Simulation summary

PBE gives EuBaCs$_2$Cl$_6$ (P2$_1$/c, #14) a cell volume per atom of 38 A^3/atom.